According to PET-OMat-S (machine-learned potential), Cd5Hg3S4Se4 in R3m, No. 160 has a unit cell volume (hexagonal axes) of 1358 Å³ and a number of formula units Z of 3.

At the r2SCAN+rVV10 level, WTi3S7Te in Pm, No. 6 shows a unit cell volume of 241.4 Å³ and a number of atoms in the cell of 12.

At the r²SCAN level, NbReSi in Ima2, No. 46 shows a unit cell volume of 538.9 Å³, a number of atoms in the cell of 36 and a volume per atom of 14.97 Å³.

According to HSE06, BaRh2O6 in P-31m, No. 162 has a unit cell volume of 130.9 Å³, a number of atoms in the cell of 9 and a volume per atom of 14.55 Å³.

According to r²SCAN, HfSiO4 (hafnium silicate) in P2, No. 3 has a unit cell volume (18 atoms) of 275.9 Å³ and a volume per atom of 15.33 Å³.

At the PET-OMat-S (machine-learned potential) level, HfFe6Ge6 in P6/mmm, No. 191 shows a unit cell volume (13 atoms) of 178.4 Å³.

At the vdW-DF2 level, Al6N2P3As in P3m1, No. 156 shows a unit cell volume of 220.2 Å³ and a number of atoms in the cell of 12.

At the r²SCAN level, Fe3Rh4 in C2/m, No. 12 shows a unit cell volume of 189.0 Å³ and a number of atoms in the cell of 14.

At the r²SCAN level, SrCoGe2 in Cmcm, No. 63 shows a unit cell volume (Z = 4) of 310.6 Å³.

At the optB86b-vdW level, Mg2Al2S5 in P-3m1, No. 164 shows a unit cell volume (Z = 1) of 179.6 Å³.

At the r²SCAN level, Hf3Co2Ni3 in P-62m, No. 189 shows a unit cell volume of 114.7 Å³ and a number of atoms in the cell of 8.

At the r²SCAN level, SnHfO4 in Cmmm, No. 65 shows a unit cell volume of 147.2 Å³ and a number of atoms in the cell of 12.

At the PBEsol level, LaScO3 in Imma shows a unit cell volume (Z = 4) of 261.1 Å³.

At the PET-OMAD-S (machine-learned potential) level, MgPd8 in I4/mmm, No. 139 shows a unit cell volume (Z = 2) of 264.0 Å³.

According to PET-OMAD-S (machine-learned potential), HfZrN2 in P-6m2 has a unit cell volume (4 atoms) of 46.13 Å³.

According to PBE, tetragonal strontium molybdate has a unit cell volume (24 atoms) of 364.8 Å³.

At the PET-MAD-S 1.6 (machine-learned potential) level, ZrMoCN in R3m, No. 160 shows a unit cell volume (hexagonal axes, 12 atoms) of 136.0 Å³.

At the PBEsol level, MgPtH in P4/mmm, No. 123 shows a unit cell volume of 34.38 Å³ and a number of formula units Z of 1.

According to rigid-ion Morse (force field), Ca2SnTiO6 in P4/mmm, No. 123 has a unit cell volume (Z = 1) of 121.9 Å³.

At the r²SCAN level, LiCr2S4 in Fd-3m, No. 227 shows a unit cell volume of 990.1 Å³ and a number of formula units Z of 8.

At the r²SCAN level, ScVRu2 in P4/mmm, No. 123 shows a unit cell volume of 59.04 Å³, a number of formula units Z of 1 and a volume per atom of 14.76 Å³.

At the r2SCAN+rVV10 level, Al (aluminum) in P6/mmm, No. 191 shows a unit cell volume (3 atoms) of 49.29 Å³ and a volume per atom of 16.43 Å³.

At the r2SCAN50 level, Al4GaN3O3 in Pmm2, No. 25 shows a unit cell volume (11 atoms) of 123.0 Å³ and a volume per atom of 11.18 Å³.

At the MACE-MPA-0 (machine-learned potential) level, SiSn in Amm2, No. 38 shows a unit cell volume of 440.2 Å³ and a number of formula units Z of 8.

At the MACE-MPA-0 (machine-learned potential) level, ordered Hg0.5Zn0.5S0.5Se0.5 in P3m1, No. 156 shows a unit cell volume of 100.4 Å³ and a number of atoms in the cell of 4.

At the PBEsol level, HfTiSi2 in Pmm2, No. 25 shows a unit cell volume of 257.7 Å³ and a number of formula units Z of 4.

At the r²SCAN level, Ag2Cr2RhS6 in C2/m, No. 12 shows a unit cell volume (22 atoms) of 443.3 Å³.

At the PBEsol level, Ti3CrCN3 in Cm shows a unit cell volume (16 atoms) of 146.8 Å³.

According to PET-MAD-S 1.6 (machine-learned potential), LaTa2SiGeC in P4mm, No. 99 has a unit cell volume (6 atoms) of 106.0 Å³ and a volume per atom of 17.67 Å³.

At the PET-OMat-S (machine-learned potential) level, Ti2Ir6B in Fm-3m shows a unit cell volume of 502.4 Å³ and a number of formula units Z of 4.

According to PBE+D3(BJ), WMoP2I2 in P-6m2, No. 187 has a unit cell volume of 118.5 Å³ and a number of formula units Z of 1.

According to r²SCAN, Mn5Co in Pmmm, No. 47 has a unit cell volume of 62.36 Å³ and a number of atoms in the cell of 6.